Simulation summary

Task: estimate the r²SCAN result for DyCu₂Si₂ [I4/mmm].
Answer: ⟨q$_{Bader}$⟩(Dy) 1.60 e, ⟨q$_{Bader}$⟩(Cu) -0.32 e and ⟨q$_{Bader}$⟩(Si) -0.48 e

Q: What does r²SCAN give for InAgPdTi [F-43m, cubic]?
A: The ⟨q$_{Bader}$⟩(Ti) is 1.41 e, the ⟨q$_{Bader}$⟩(Pd) is -1.08 e, the ⟨q$_{Bader}$⟩(Ag) is -0.61 e and the ⟨q$_{Bader}$⟩(In) is 0.28 e.

Task: estimate the r²SCAN result for Rb$_{2}$AsF$_{8}$ [C2/m, monoclinic].
Answer: ⟨q$_{Bader}$⟩(Rb) 0.94 e, ⟨q$_{Bader}$⟩(As) 3.27 e and ⟨q$_{Bader}$⟩(F) -0.64 e

Task: estimate the r²SCAN result for Ca5Al2As6 [Pbam].
Answer: ⟨q$_{Bader}$⟩(Ca) 1.43 e, ⟨q$_{Bader}$⟩(Al) 1.92 e and ⟨q$_{Bader}$⟩(As) -1.83 e

Q: What does r²SCAN give for GaLa$_{2}$Ge [P2$_{1}$/m, monoclinic]?
A: The ⟨q$_{Bader}$⟩(La) is 1.26 e, the ⟨q$_{Bader}$⟩(Ga) is -1.06 e and the ⟨q$_{Bader}$⟩(Ge) is -1.46 e.

Task: estimate the r²SCAN+rVV10 result for LuNaRb$_{2}$I$_{6}$ [Fm-3m, cubic].
Answer: ⟨q$_{Bader}$⟩(Rb) 0.89 e, ⟨q$_{Bader}$⟩(Na) 0.86 e, ⟨q$_{Bader}$⟩(Lu) 1.93 e and ⟨q$_{Bader}$⟩(I) -0.76 e

Q: What does r²SCAN give for Zn$_{8}$Co$_{4}$Ca [I4/mmm, tetragonal]?
A: The ⟨q$_{Bader}$⟩(Ca) is 1.37 e, the ⟨q$_{Bader}$⟩(Co) is -0.29 e and the ⟨q$_{Bader}$⟩(Zn) is -0.03 e.

Task: estimate the r²SCAN result for ZnIrCaGe$_{2}$ [I-4m2, tetragonal].
Answer: ⟨q$_{Bader}$⟩(Ca) 1.41 e, ⟨q$_{Bader}$⟩(Ir) -1.07 e, ⟨q$_{Bader}$⟩(Zn) 0.33 e and ⟨q$_{Bader}$⟩(Ge) -0.33 e

Task: estimate the r²SCAN+rVV10 result for Ga$_{2}$TeSe$_{2}$ [Cc, monoclinic].
Answer: ⟨q$_{Bader}$⟩(Ga) 0.94 e, ⟨q$_{Bader}$⟩(Te) -0.42 e and ⟨q$_{Bader}$⟩(Se) -0.73 e

Task: estimate the r²SCAN+rVV10 result for C$_{13}$H$_{20}$O$_{6}$S [P-1, triclinic].
Answer: ⟨q$_{Bader}$⟩(C) 0.22 e, ⟨q$_{Bader}$⟩(H) 0.10 e, ⟨q$_{Bader}$⟩(O) -1.25 e and ⟨q$_{Bader}$⟩(S) 2.56 e

Task: estimate the r²SCAN+rVV10 result for C$_{7}$H$_{13}$N$_{13}$O$_{5}$ [P-1, triclinic].
Answer: ⟨q$_{Bader}$⟩(C) 1.16 e, ⟨q$_{Bader}$⟩(H) 0.54 e, ⟨q$_{Bader}$⟩(O) -1.08 e and ⟨q$_{Bader}$⟩(N) -0.75 e

Task: estimate the r²SCAN result for MnLaSi$_{2}$ [Pnma, orthorhombic].
Answer: ⟨q$_{Bader}$⟩(La) 1.42 e, ⟨q$_{Bader}$⟩(Mn) 0.41 e and ⟨q$_{Bader}$⟩(Si) -0.92 e

Q: What does r²SCAN+U give for ZnInMoO₄ [Imma]?
A: The ⟨q$_{Bader}$⟩(Zn) is 1.34 e, the ⟨q$_{Bader}$⟩(In) is 1.93 e, the ⟨q$_{Bader}$⟩(Mo) is 1.91 e and the ⟨q$_{Bader}$⟩(O) is -1.30 e.

Task: estimate the r²SCAN result for PtMgF$_{6}$ [R-3, rhombohedral].
Answer: ⟨q$_{Bader}$⟩(Mg) 1.81 e, ⟨q$_{Bader}$⟩(Pt) 2.10 e and ⟨q$_{Bader}$⟩(F) -0.65 e

Q: What does r²SCAN+rVV10 give for C$_{10}$H$_{7}$N$_{3}$O [P-1, triclinic]?
A: The ⟨q$_{Bader}$⟩(C) is 0.37 e, the ⟨q$_{Bader}$⟩(H) is 0.19 e, the ⟨q$_{Bader}$⟩(O) is -1.15 e and the ⟨q$_{Bader}$⟩(N) is -1.30 e.

Task: estimate the r²SCAN result for Bi$_{3}$TeO$_{9}$B [P6$_{3}$, hexagonal].
Answer: ⟨q$_{Bader}$⟩(Bi) 2.05 e, ⟨q$_{Bader}$⟩(B) 2.39 e, ⟨q$_{Bader}$⟩(Te) 3.40 e and ⟨q$_{Bader}$⟩(O) -1.33 e

Task: estimate the r²SCAN result for Fe$_{2}$CeSi$_{2}$ [I4/mmm, tetragonal].
Answer: ⟨q$_{Bader}$⟩(Ce) 1.45 e, ⟨q$_{Bader}$⟩(Fe) 0.10 e and ⟨q$_{Bader}$⟩(Si) -0.82 e

Q: What does r²SCAN give for GaLa [P2$_{1}$2$_{1}$2$_{1}$, orthorhombic]?
A: The ⟨q$_{Bader}$⟩(La) is 1.15 e and the ⟨q$_{Bader}$⟩(Ga) is -1.15 e.

Task: estimate the r²SCAN+U result for Cu$_{4}$AgF$_{7}$ [Imm2, orthorhombic].
Answer: ⟨q$_{Bader}$⟩(Ag) 0.64 e, ⟨q$_{Bader}$⟩(Cu) 1.11 e and ⟨q$_{Bader}$⟩(F) -0.73 e

Q: What does r²SCAN give for OsGdSr$_{2}$O$_{6}$ [P2$_{1}$/c, monoclinic]?
A: The ⟨q$_{Bader}$⟩(Sr) is 1.62 e, the ⟨q$_{Bader}$⟩(Gd) is 2.10 e, the ⟨q$_{Bader}$⟩(Os) is 2.35 e and the ⟨q$_{Bader}$⟩(O) is -1.28 e.

Task: estimate the r²SCAN+U result for FeFr$_{2}$F$_{6}$ [I4/mmm, tetragonal].
Answer: ⟨q$_{Bader}$⟩(Fr) 0.96 e, ⟨q$_{Bader}$⟩(Fe) 2.22 e and ⟨q$_{Bader}$⟩(F) -0.69 e

Q: What does r²SCAN give for GaScGe$_{2}$ [I4/mmm, tetragonal]?
A: The ⟨q$_{Bader}$⟩(Sc) is 1.44 e, the ⟨q$_{Bader}$⟩(Ga) is -0.21 e and the ⟨q$_{Bader}$⟩(Ge) is -0.62 e.

Task: estimate the r²SCAN+rVV10 result for C$_{17}$H$_{10}$F$_{4}$N$_{2}$ [P-1, triclinic].
Answer: ⟨q$_{Bader}$⟩(C) 0.28 e, ⟨q$_{Bader}$⟩(H) 0.06 e, ⟨q$_{Bader}$⟩(N) -1.30 e and ⟨q$_{Bader}$⟩(F) -0.68 e

Q: What does r²SCAN+U give for RbCr3O5 [C2/m]?
A: The ⟨q$_{Bader}$⟩(Rb) is 0.85 e, the ⟨q$_{Bader}$⟩(Cr) is 1.82 e and the ⟨q$_{Bader}$⟩(O) is -1.26 e.

Q: What does r²SCAN give for IrFe$_{4}$ [I4/m, tetragonal]?
A: The ⟨q$_{Bader}$⟩(Fe) is 0.26 e and the ⟨q$_{Bader}$⟩(Ir) is -1.05 e.

Q: What does r²SCAN give for Sr2RhPdIn4 [Amm2]?
A: The ⟨q$_{Bader}$⟩(Sr) is 1.35 e, the ⟨q$_{Bader}$⟩(Rh) is -1.17 e, the ⟨q$_{Bader}$⟩(Pd) is -1.09 e and the ⟨q$_{Bader}$⟩(In) is -0.11 e.

Q: What does r²SCAN give for NbHf$_{2}$C$_{3}$ [P-3m1, trigonal]?
A: The ⟨q$_{Bader}$⟩(Hf) is 2.05 e, the ⟨q$_{Bader}$⟩(Nb) is 1.88 e and the ⟨q$_{Bader}$⟩(C) is -1.99 e.

Task: estimate the r²SCAN+rVV10 result for C7H8O9PbS [P-1].
Answer: ⟨q$_{Bader}$⟩(Pb) 1.56 e, ⟨q$_{Bader}$⟩(H) 0.50 e, ⟨q$_{Bader}$⟩(C) 0.39 e, ⟨q$_{Bader}$⟩(O) -1.30 e and ⟨q$_{Bader}$⟩(S) 3.36 e

Q: What does r²SCAN give for ZnHoPO [R-3m, rhombohedral]?
A: The ⟨q$_{Bader}$⟩(Ho) is 2.08 e, the ⟨q$_{Bader}$⟩(Zn) is 0.65 e, the ⟨q$_{Bader}$⟩(P) is -1.31 e and the ⟨q$_{Bader}$⟩(O) is -1.42 e.

Task: estimate the r²SCAN+rVV10 result for C18H16N2S3 [C2/c].
Answer: ⟨q$_{Bader}$⟩(C) 0.07 e, ⟨q$_{Bader}$⟩(H) 0.06 e, ⟨q$_{Bader}$⟩(N) -1.28 e and ⟨q$_{Bader}$⟩(S) 0.14 e

Task: estimate the r²SCAN result for Nb$_{4}$TiBa$_{3}$O$_{15}$ [Pc, monoclinic].
Answer: ⟨q$_{Bader}$⟩(Ba) 1.63 e, ⟨q$_{Bader}$⟩(Ti) 2.32 e, ⟨q$_{Bader}$⟩(Nb) 2.87 e and ⟨q$_{Bader}$⟩(O) -1.25 e

Task: estimate the r²SCAN result for PtRhMoV [Pmmm, orthorhombic].
Answer: ⟨q$_{Bader}$⟩(V) 1.13 e, ⟨q$_{Bader}$⟩(Mo) 0.65 e, ⟨q$_{Bader}$⟩(Rh) -0.62 e and ⟨q$_{Bader}$⟩(Pt) -1.16 e